First-principles data

Within HSE06 with spin-orbit coupling where it matters, at 300 K, Tl$_2$BaTe$_2$ (R-3m) is found to have a density-of-states mass of the holes in HSE06 of 0.31 mₑ and a density-of-states mass of the electrons in HSE06 of 1.74 mₑ.
chalcopyrite BeGeP$_2$ (carriers: holes) was studied in HSE06 with spin-orbit coupling where it matters, at 300 K, where its density-of-states mass of the holes in HSE06 equals 0.63 mₑ.